First-principles data

Within SOGGA, TaNbGe2Si2 [C2/m] is found to have a unit-cell volume of 180.2 Å³, a number of formula units Z of 2 and a volume per atom of 15.02 Å³.
Within DFT-r2SCAN, TiPdS2 [P-6m2] is found to have a unit cell volume (Z = 1) of 71.86 Å³.
Within DFT-PBEsol, stannite Cu2ZnSiS4 [I-42m] is found to have a unit cell volume (Z = 2) of 280.7 Å³.
Au4Ag5Sb3 [P3m1] was studied in PET-OMat-S (machine-learned potential), where its unit cell volume equals 242.7 Å³, its number of formula units Z equals 1 and its volume per atom equals 20.23 Å³.
Within DFT-r2SCAN, LiNbO3-type ZnGeO3 is found to have a unit cell volume (hexagonal axes, Z = 6) of 284.4 Å³.
Within DFT-r2SCAN, Nb14PdPt [Cmmm] is found to have a unit cell volume of 562.6 Å³ and a number of atoms in the cell of 32.
Within r2SCAN+rVV10, Rh9As8 [Fm-3m] is found to have a unit cell volume (68 atoms) of 1244 Å³.
Within revPBE+D3, palmierite-type Ba3V2O8 is found to have a unit cell volume (hexagonal axes, Z = 3) of 623.2 Å³ and a volume per atom of 15.98 Å³.
Within DFT-r2SCAN, In [I4/mmm] is found to have a unit cell volume (2 atoms) of 52.68 Å³ and a volume per atom of 26.34 Å³.
alpha-Zr [P63/mmc] was studied in EAM (force field), where its unit cell volume equals 46.81 Å³ and its number of atoms in the cell equals 2.
Within DFT-r2SCAN, CaFeO3 [Imma] is found to have a unit-cell volume (20 atoms) of 211.0 Å³.
Within DFT-r2SCAN, Pd5InP [P4/mmm] is found to have a cell volume V (Z = 1) of 108.5 Å³.
SnPtSSe3 [Pm] was studied in PET-OMat-S+D3(BJ) (machine-learned potential), where its conventional cell volume (Z = 1) equals 130.6 Å³.
Within r2SCAN+D3(BJ), HfTiVSe6 [Cm] is found to have a cell volume of 404.1 Å³, a number of formula units Z of 2 and a volume per atom of 22.45 Å³.
LiZnIn7Te8 [R3m] was studied in r2SCAN+rVV10, where its conventional cell volume (hexagonal axes, Z = 3) equals 1710 Å³.
BaPbSn2O6 [Pmm2] was studied in MACE-MPA-0 (machine-learned potential), where its volume of the unit cell equals 145.3 Å³, its number of formula units Z equals 1 and its volume per atom equals 14.53 Å³.
ZnGaAlO4 [Imma] was studied in DFT-r2SCAN, where its unit cell volume (28 atoms) equals 276.9 Å³.
LiNbRhAl [F-43m] was studied in r2SCAN0, where its unit cell volume equals 224.8 Å³, its number of formula units Z equals 4 and its volume per atom equals 14.05 Å³.
Within DFT-r2SCAN, Cu4Ni2SiGeO10 [Cm] is found to have a cell volume V of 412.4 Å³ and a number of formula units Z of 2.
Within DFT-r2SCAN, Ti10Ge5N18 [Cm] is found to have a cell volume of 705.5 Å³, a number of formula units Z of 2 and a volume per atom of 10.69 Å³.
Within r2SCANh, Zn16Se15Cl [Cm] is found to have a cell volume V of 1480 Å³ and a number of formula units Z of 2.
ZrPd2 [I4/mmm] was studied in DFT-r2SCAN, where its unit cell volume (6 atoms) equals 103.0 Å³ and its volume per atom equals 17.17 Å³.
Within DFT-PBEsol, PbMnZnF6 [P312] is found to have a unit cell volume (9 atoms) of 133.6 Å³ and a volume per atom of 14.85 Å³.
Within MACE-MPA-0 (machine-learned potential), K5CuO2Te [P4/mmm] is found to have a volume of the conventional unit cell of 265.4 Å³ and a number of atoms in the cell of 9.
Within r2SCAN+D3(BJ), Cu2ZnSnO4 [P4mm] is found to have a volume of the unit cell of 109.0 Å³ and a number of formula units Z of 1.
Within optPBE-vdW, TiNi2Pt2 [C2/m] is found to have a unit cell volume (10 atoms) of 138.6 Å³.
Within rev-vdW-DF2, WTi3C4 [C2/m] is found to have a unit cell volume of 162.4 Å³ and a number of formula units Z of 2.
cubic NaTaO3 [Pm-3m] was studied in PET-OMat-S (machine-learned potential), where its cell volume V (5 atoms) equals 63.01 Å³.
Within DFT-PBEsol, RbCoO6I [P312] is found to have a cell volume V (Z = 1) of 137.6 Å³.
Mo2Co [Fm-3m] was studied in DFT-PBE (remark: not the ground state), where its unit cell volume (12 atoms) equals 188.6 Å³.
Within DFT-r2SCAN, Mg11PdZr6O24 [Cm] is found to have a cell volume V of 1084 Å³, a number of atoms in the cell of 84 and a volume per atom of 12.91 Å³.
LiIrAl2 [Fm-3m] was studied in DFT-PBEsol, where its conventional cell volume (Z = 4) equals 215.4 Å³ and its volume per atom equals 13.46 Å³.